Simulation summary

When W3Te4 (space group R-3, no. 148) is calculated with r2SCAN+rVV10, the dip position in the reflection spectrum is 470 nm and the reflectivity at the dip wavelength is 33 %.
When the (20-1) surface of NiTi4S8 (space group C2/m) (ending in half a plane of Ni over 4 S) is calculated with r²SCAN, the Δz of surface Ni (positive away from the slab center) is -0.69 Å.
We ran r2SCAN+U on La3NpO7 (space group P-1, no. 2) and found that its minimum neptunium–oxygen bond distance d_min is 2.03 Å and its minimum lanthanum–oxygen bond distance d_min is 2.34 Å.
We ran r²SCAN on rock salt MnN and found that its DOS at the Fermi level is 0.30 per eV per atom.
We ran HSE06 on CeEu3O6 (space group R-3, no. 148) and found that its calculated single-spin-channel band gap is 4.48 eV.
We ran r²SCAN on the (100) surface of pyrite FeS2 (space group Pa-3) (ending in S over Fe) and found that its ESS − EV (filled surface states) is 0.15 eV and its direction-averaged surface stress (tensile positive) is 0.4 N/m.
When ZrNi5P (space group P4/mmm, no. 123) is calculated with r²SCAN (remark: metallic, and in good metals electrons carry most of the heat), the Pugh's ratio B/G is 3.03, the longitudinal wave speed cL is 5.87 km/s, the shear sound velocity is 2.81 km/s, the Debye sound velocity vD is 3.16 km/s, the Debye temperature θD is 406 K and the minimum lattice thermal conductivity κ_min is 1.2 W/(m·K).
When amorphous Ge35Te35Se30 is calculated with r2SCAN+rVV10 (remark: a learned potential made the glass; this method failed its lab check; its conductivities tend to be low), the κAF(300 K) is 0.139 W/(m·K) and the coefficient of thermal diffusivity at room temperature is 0.110 mm²/s.
When Ta6NbRu5 (space group Immm) is calculated with r²SCAN, the mean atomic volume is 16 Å^3/atom.
When KLiPuBr5 (space group C2/c, no. 15) is calculated with r2SCAN+rVV10, the Js is 0.22 T.
We ran HSE06 on Sr2Sb2O7 (space group Imma, no. 74) and found that its calculated bandgap is 3.3 eV. As measured, it has a band gap of 4.0 eV (weberite).
When POF (space group Pna21) is calculated with r2SCAN+rVV10 shifted to the HSE06 gap, the n(0) is 1.63, the ion-clamped dielectric constant is 2.67, the refractive index at a wavelength of 589 nm is 1.66, the optical anisotropy Δn in the long-wavelength limit is 0.110, the birefringence Δn at 589 nm is 0.127 and the Abbe number Vd is 33.
We ran HSE06 on the (210) facet of Zn2Ge3O8 (space group P4332, no. 212) (terminated by O over half a layer of Zn and Ge2O3, from the bulk band edges) and found that its E_vac − E_VBM is 8.6 eV.
When Nb8Tc2O25 (space group I-4, no. 82) (double counting: fixed, bands: pbesol, kelvin: 600) is calculated with PBEsol+DMFT at 600 K with a fixed double counting, paramagnetic, the calculated paramagnetic-phase band gap from dynamical mean-field theory is 0.0 eV, the maximum single-axis long-lived local moment of the paramagnetic phase from DMFT is 1.54 μ_B and the maximum DMFT instantaneous local moment √⟨m_z²⟩ is 2.15 μ_B.
We ran r2SCAN shifted to the HSE06 gap on Sr2(Se2O5)(SeO3) (space group P-1, no. 2) and found that its index of refraction at 589 nm along a principal axis tilted 32° from b is 1.75, its n (λ = 589 nm, E at 25° to a) is 1.78 and its principal refractive index at 589 nm (axis inclined 47° to c) is 1.88.
We ran r2SCAN with HSE06 band edges on Co on Zr's site in Ca2ZrO4 (space group Pbam) (remark: further charges may be stable) and found that its spectral width of the emission at room temperature (h⁺ capture, initial q = -2) is 0.63 eV.
When Sc6Ge2Se3S (space group C2/m) is calculated with r²SCAN, the Vzz(Ge) is -0.43 ×10²¹ V/m², the ηQ(Ge) is 0.12, the magnitude of e²qQ/h at the Ge site is 2.04 MHz, the highest Ge NQR frequency is 0.340 MHz, the Vzz(S) is -0.72 ×10²¹ V/m² and the ηQ(S) is 0.52.
We ran r²SCAN on La3Ag2Ga4 (space group C2/m, no. 12) and found that its reflectivity (450 nm) is 53 %, its reflectivity (550 nm) is 55 %, its reflectivity (633 nm) is 59 % and its reflectivity (650 nm) is 59 %.
When MgSc2Pd3 (space group P4/mmm, no. 123) is calculated with HSE06, the formation energy per atom is -1.0 eV/atom.
When SrRuTaO6 (space group P312) is calculated with r2SCAN with spin–orbit coupling, the O orbital magnetic moment (spin quantization axis along c) is 0.003 μ_B and the orbital moment μL of O for spins parallel to the a axis is 0.003 μ_B.
We ran r²SCAN on LaUPu2O8 (space group Pmmm, no. 47) and found that its Js is 0.64 T and its Fermi-level spin polarization is 100 %.
When the (001) surface of Y3Mg2Ir2PtZn (space group Amm2) (ending in 2 Mg over Ir2Pt) is calculated with r²SCAN, the electron work function is 3.6 eV.
We ran GGA-PBEsol on Y6Rh5Ga (space group Immm, no. 71) and found that its formation energy per atom is -0.8 eV/atom.
We ran HSE06+D3(BJ) on Cr2S3Se (space group P3m1, no. 156) and found that its calculated lowest direct band-gap energy E_dir is 0.835 eV.
We ran r²SCAN on the neutral lithium vacancy (VLi) in KLiSe (space group P4/nmm, no. 129) (under lithium-rich conditions) and found that its formation energy before relaxation is 3.47 eV.
We ran r²SCAN on Ca5Pd2Ga (space group I4/mcm) and found that its free-carrier plasma frequency is 2.13 eV, its Fermi velocity vF (rms) is 4.18 ×10⁵ m/s, its ρλ is 48.1 ×10⁻¹⁶ Ω m², its lowest plasma frequency ωp is 1.98 eV, its plasma frequency along the direction where it is highest is 2.20 eV and its ρ0λ along the best axis is 45.1 ×10⁻¹⁶ Ω m².
When La3Pt4Sn4 (space group Immm) is calculated with r²SCAN, the dip position in the reflection spectrum is 390 nm and the reflectivity at the dip wavelength is 43 %.
We ran r²SCAN on Mg(HSeO3)2 (space group P21/c) (at 300 K) and found that its upper cut-off frequency enclosing 50% of the integrated spectral thermal conductivity κ(ω) is 52 1/cm and its upper cut-off frequency enclosing 90% of the integrated spectral thermal conductivity κ(ω) is 191 1/cm.
When CsAmCl6 (space group R-3m, no. 166) is calculated with r2SCAN+rVV10, the minimum americium–chlorine bond distance d_min is 2.52 Å and the minimum cesium–chlorine bond distance d_min is 3.63 Å.
When CsMnP2S7 (space group C2, no. 5) is calculated with HSE06, the calculated smallest direct gap is 0.87 eV.
We ran HSE06 on the (100) facet of NbCl4 (space group C2/m, no. 12) (terminated by Cl over Cl and 2 Cl, from the bulk band edges) and found that its surface electron affinity (EA) is 5.1 eV.
When MnGaTeO6 (space group C2/c, no. 15) (calculated at 300 K) is calculated with r2SCAN+U, the frequency ω at which the normalized cumulative κL of 100 nm grains reaches 50% is 94 1/cm and the frequency ω at which the normalized cumulative κL of 100 nm grains reaches 90% is 267 1/cm.